KBaCuH₄ (space group P2₁/m, monoclinic) was studied in DFT-r2SCAN, where its main component V_zz of the EFG tensor at K equals -2.14 ×10²¹ V/m², its EFG asymmetry parameter η at the K site equals 0.18, its modulus of the potassium nuclear quadrupole coupling e²Qq/h equals 3.12 MHz, its highest nuclear quadrupole resonance frequency of potassium equals 1.57 MHz, its main component V_zz of the EFG tensor at Ba equals -5.41 ×10²¹ V/m² and its EFG asymmetry parameter η at the Ba site equals 0.65.

Ni₂RhZnC (space group P4/mmm, tetragonal) was studied in DFT-r2SCAN, where its main component V_zz of the EFG tensor at Zn equals 3.16 ×10²¹ V/m², its EFG asymmetry parameter η at the Zn site equals 0.00, its modulus of the zinc nuclear quadrupole coupling e²Qq/h equals 9.33 MHz, its highest nuclear quadrupole resonance frequency of zinc equals 2.80 MHz and its main component V_zz of the EFG tensor at C equals 0.01 ×10²¹ V/m².

Sc₂Fe₃Ge (space group P6₃/mmc, hexagonal) was studied in DFT-r2SCAN, where its main component V_zz of the EFG tensor at Sc equals -1.22 ×10²¹ V/m², its EFG asymmetry parameter η at the Sc site equals 0.00, its modulus of the scandium nuclear quadrupole coupling e²Qq/h equals 6.50 MHz, its highest nuclear quadrupole resonance frequency of scandium equals 1.39 MHz, its main component V_zz of the EFG tensor at Fe equals -6.20 ×10²¹ V/m² and its EFG asymmetry parameter η at the Fe site equals 0.03.

orthorhombic NH₄BF₄ was studied in r2SCAN+rVV10, where its main component V_zz of the EFG tensor at N equals 0.196 ×10²¹ V/m², its EFG asymmetry parameter η at the N site equals 0.97, its modulus of the nitrogen nuclear quadrupole coupling e²Qq/h equals 0.097 MHz, its highest nuclear quadrupole resonance frequency of nitrogen equals 0.096 MHz, its main component V_zz of the EFG tensor at B equals -0.025 ×10²¹ V/m² and its EFG asymmetry parameter η at the B site equals 0.10.

Ca₃Pd₄In₂ (space group C2/m, monoclinic) was studied in DFT-r2SCAN, where its main component V_zz of the EFG tensor at In equals 19.0 ×10²¹ V/m², its EFG asymmetry parameter η at the In site equals 0.11, its modulus of the indium nuclear quadrupole coupling e²Qq/h equals 354 MHz and its highest nuclear quadrupole resonance frequency of indium equals 59.0 MHz.

Within r2SCAN+rVV10, NaPbInCl₄ (space group P2₁/m, monoclinic) is found to have a main component V_zz of the EFG tensor at In of 7.00 ×10²¹ V/m², an EFG asymmetry parameter η at the In site of 0.60, a modulus of the indium nuclear quadrupole coupling e²Qq/h of 131 MHz and a highest nuclear quadrupole resonance frequency of indium of 21.1 MHz.

ordered NiIn₀.₅Ga₂.₅ (space group Immm, orthorhombic) was studied in DFT-r2SCAN, where its main component V_zz of the EFG tensor at Ni equals -1.03 ×10²¹ V/m², its EFG asymmetry parameter η at the Ni site equals 0.54, its modulus of the nickel nuclear quadrupole coupling e²Qq/h equals 4.04 MHz, its highest nuclear quadrupole resonance frequency of nickel equals 2.12 MHz, its main component V_zz of the EFG tensor at In equals 23.6 ×10²¹ V/m² and its EFG asymmetry parameter η at the In site equals 0.14.

La2MnAl3 (space group R-3m) was studied in DFT-r2SCAN, where its main component V_zz of the EFG tensor at La equals 10.8 ×10²¹ V/m², its EFG asymmetry parameter η at the La site equals 0.00, its modulus of the lanthanum nuclear quadrupole coupling e²Qq/h equals 53.9 MHz, its highest nuclear quadrupole resonance frequency of lanthanum equals 11.5 MHz, its main component V_zz of the EFG tensor at Mn equals -0.41 ×10²¹ V/m² and its EFG asymmetry parameter η at the Mn site equals 0.00.

Within r2SCAN+rVV10, Fr2Ag2ZrTe4 (space group C222) is found to have a main component V_zz of the EFG tensor at Te of 15.5 ×10²¹ V/m² and an EFG asymmetry parameter η at the Te site of 0.73.

Within DFT-r2SCAN, Y₂CoIrGa (space group Imm2, orthorhombic) is found to have a main component V_zz of the EFG tensor at Y of -7.01 ×10²¹ V/m², an EFG asymmetry parameter η at the Y site of 0.74, a main component V_zz of the EFG tensor at Co of 2.88 ×10²¹ V/m², a modulus of the cobalt nuclear quadrupole coupling e²Qq/h of 29.2 MHz and a highest nuclear quadrupole resonance frequency of cobalt of 5.97 MHz.

Within DFT-r2SCAN, MgInSn₂ (space group P4/mmm, tetragonal) is found to have a main component V_zz of the EFG tensor at Mg of 0.01 ×10²¹ V/m², a main component V_zz of the EFG tensor at In of 0.70 ×10²¹ V/m², an EFG asymmetry parameter η at the In site of 0.00, a modulus of the indium nuclear quadrupole coupling e²Qq/h of 13.1 MHz, a highest nuclear quadrupole resonance frequency of indium of 2.19 MHz and a main component V_zz of the EFG tensor at Sn of -4.90 ×10²¹ V/m².

Within DFT-r2SCAN, RbNa₂AsO₄ (space group I4̄2m, tetragonal) is found to have a main component V_zz of the EFG tensor at Rb of -1.14 ×10²¹ V/m², an EFG asymmetry parameter η at the Rb site of 0.00, a modulus of the rubidium nuclear quadrupole coupling e²Qq/h of 3.66 MHz, a highest nuclear quadrupole resonance frequency of rubidium of 1.83 MHz, a main component V_zz of the EFG tensor at Na of 1.69 ×10²¹ V/m² and an EFG asymmetry parameter η at the Na site of 0.00.

Within DFT-r2SCAN, Na₃Zn₂AuO₆ (space group C2/m, monoclinic) is found to have a main component V_zz of the EFG tensor at Zn of 3.22 ×10²¹ V/m², an EFG asymmetry parameter η at the Zn site of 0.15, a modulus of the zinc nuclear quadrupole coupling e²Qq/h of 9.49 MHz and a highest nuclear quadrupole resonance frequency of zinc of 2.83 MHz.

Within r2SCAN+rVV10, Ba₃Sr₂CaTe₆ (space group C2/m, monoclinic) is found to have a main component V_zz of the EFG tensor at Sr of 0.67 ×10²¹ V/m², an EFG asymmetry parameter η at the Sr site of 0.23, a modulus of the strontium nuclear quadrupole coupling e²Qq/h of 4.95 MHz, a highest nuclear quadrupole resonance frequency of strontium of 0.822 MHz, a main component V_zz of the EFG tensor at Ca of 0.27 ×10²¹ V/m² and an EFG asymmetry parameter η at the Ca site of 0.06.

K₂HgSnTe₄ (space group I4̄2m, tetragonal) was studied in r2SCAN+rVV10, where its main component V_zz of the EFG tensor at K equals 1.22 ×10²¹ V/m², its EFG asymmetry parameter η at the K site equals 0.32, its modulus of the potassium nuclear quadrupole coupling e²Qq/h equals 1.77 MHz, its highest nuclear quadrupole resonance frequency of potassium equals 0.901 MHz, its main component V_zz of the EFG tensor at Sn equals -1.06 ×10²¹ V/m² and its EFG asymmetry parameter η at the Sn site equals 0.00.

Zr₂SbSe₆ (space group C2/m, monoclinic) was studied in r2SCAN+rVV10, where its main component V_zz of the EFG tensor at Zr equals -1.59 ×10²¹ V/m², its EFG asymmetry parameter η at the Zr site equals 0.25, its modulus of the zirconium nuclear quadrupole coupling e²Qq/h equals 6.76 MHz, its highest nuclear quadrupole resonance frequency of zirconium equals 2.00 MHz, its main component V_zz of the EFG tensor at Sb equals 5.35 ×10²¹ V/m² and its EFG asymmetry parameter η at the Sb site equals 0.12.